First-principles data

Pt3Se4 (R-3m) by r2SCAN+D4 → ratio of the two largest principal plasma energies (smaller/larger) 1, solar-weighted absorptance of a planar surface 42 %, variation of reflectance R with polarisation at 1064 nm 7 points
Ni5V(PO4)6 (R3) by r2SCAN+U → elastic shear modulus 50.6 GPa, Young's modulus (Y) 132 GPa, ν 0.30, mass per unit volume 3.60 g/cm3, hydrostatic bulk modulus 110 GPa, universal anisotropy index A^U 0.09
Ti3InN (111) [Pm-3m]/WSe2 (0001) [P6_3/mmc] stack by r2SCAN+rVV10 (remark: this method failed a lab check: work of separation) → work of separation 1.10 J/m^2
CuMoF6 (P-1) by PBEsol+U → low-frequency dielectric constant 7.2
CaF2 (P-62m) by r2SCAN meta-GGA → incompressibility 98 GPa; vs experimental value: CaF2 (fluorite, Fm-3m): bulk modulus 81 GPa
nickel(II) antimonate (Cmmm) by v2-sregTM → net spin moment 0.22 Bohr magnetons per atom
B2 PdBe (Pm-3m) by r2SCAN meta-GGA → shortest Pd–Be distance 2.44 Å
Na2Sb2(C2O4)F6 (C2/c) by r2SCAN meta-GGA → incompressibility 28 GPa
NaMn3V4O12 (Im-3) by r2SCAN meta-GGA → maximum local magnetic moment 3.50 μ_B, volume magnetization μ0M 1.07 T, modulus of the electron spin polarization P(EF) 100 %, magnetic energy difference ΔE = E_other − EFM (lowest-energy other order) 21 meV per magnetic atom
trititanium tetranitride (Pnma) by DFT (PBEsol) → Hill-averaged shear modulus GH 72.12 GPa, Young's modulus E in the Hill approximation 196.4 GPa, VRH Poisson's ratio 0.361, longitudinal sound velocity vl (polycrystalline) 8.275 km s⁻¹, aggregate shear-wave velocity VS 3.855 km s⁻¹, Debye temperature from elastic constants 604.8 K
VTaSiC3 (P3m1) by PET-MAD-S 1.6 (machine-learned potential) → enthalpy of formation -0.06 eV per atom
RuCo2Ni2Si10 (R3m), at 12 GPa by r2SCAN meta-GGA → density of electronic states g(E) within roughly 0.4 eV on either side of the Fermi level 0.234 states/eV per atom
Sc2PSb (C2/m) by rev-vdW-DF2 → mean atomic volume 21.7 Å3/atom
BaRh2GaSn (I4mm) by r2SCAN meta-GGA (remark: metallic, and in good metals electrons carry most of the heat) → B/G 1.73, compressional wave velocity 3.74 km s⁻¹, transverse acoustic velocity 2.14 km s⁻¹, Debye-averaged speed of sound 2.37 km s⁻¹, ΘD 250 K, κph,min 0.56 W/(m K)
CaLaAg2 (Fm-3m) by TPSS → enthalpy of formation -0.25 eV per atom
Mg2UMoO6 (R3) by r2SCAN+U → effective density of states in the valence band at room temperature 1.2e+21 cm^-3, VB1–VB2 splitting in the spin channel of the VBM 0.02 eV, energy distance to the opposite-spin VBM 1.67 eV
PtRh (Pmmn) by WC (remark: doubtful) → ⟨vF⟩ 3.241 10⁵ m/s
KCuS (Cmcm) by AFQMC → energy of cohesion 3.371 eV per atom
Mg2PtIn (P63/mmc) by r2SCAN meta-GGA → incompressibility 89 GPa
AgAlSiTe4 (I-4), under uniaxial strain of +0.8% in the [001] direction by LAK → mean atomic volume 33.1 Å3/atom
MgRhBi2 (P-3m1) by r2SCAN meta-GGA → avg. Bader charge (Mg) 1.53 e, avg. Bader charge (Rh) -0.93 e, avg. Bader charge (Bi) -0.30 e
Ti4VIr3 (I4/mmm) by r2SCAN meta-GGA → D(EF) with spin-orbit interaction 0.41 per eV per atom, binding energy per atom relative to free atoms (SOC included) 6.13 eV per atom
Ti2VGa (P4/mmm) by r2SCAN meta-GGA → average imaginary part of the interband relative permittivity (800–2500 nm) 30
Hf6TeSe3 (Amm2), +1% equibiaxial strain in (001) by HSE06+D3(BJ) → mean atomic volume 20.9 Å3/atom
In4Al2NAs5 (Pm) by HISS → mean atomic volume 23.6 Å3/atom
Ba2In3Bi5 (Ibam) by r2SCAN+rVV10 → ρλ figure of merit along the worst transport axis 295 ×10⁻¹⁶ Ω m²
Ca4H6O (P4_2/nmc) by r2SCAN shifted to the HSE06 gap → static refractive index n(0) 1.81, optical dielectric constant 3.27, refractive index n (λ = 589 nm) 1.86, Δn(λ → ∞) 0.011, optical birefringence at 589 nm 0.013, Abbe number (νd) 21
CaSc4Ir5 (P4/mmm) by r2SCAN meta-GGA → enthalpy of formation -0.94 eV per atom
Ba3BiN (P6_3/mmc) by r2SCAN+rVV10 and r2SCAN → Fröhlich coupling constant α for electrons 1.17, binding energy of the electron polaron 29 meV, electron effective mass including polaronic renormalisation 0.48 mₑ, Fröhlich electron-phonon coupling parameter for holes 0.913, hole-polaron binding energy Eb 22 meV, m* (hole polaron) 0.29 mₑ
Ca2Pt3AgAl4 (P-4m2) by r2SCAN meta-GGA → shortest Pt–Al distance 2.47 Å, shortest Ag–Al distance 2.54 Å, shortest Ca–Pt distance 3.28 Å
Co3Ga2Ge (Cmmm) by r2SCAN meta-GGA → maximum phonon wavenumber 279 cm⁻¹, average phonon wavenumber 181 cm⁻¹, Debye temperature θD from the average phonon frequency 347 K, max. phononic bandgap width 0 cm⁻¹, phonon zero-point energy EZP 33.6 meV/atom, cV(298 K) 0.360 J/(g K)
GeTe2F12 (Pnnm) by r2SCAN meta-GGA → low-frequency dielectric constant 6.9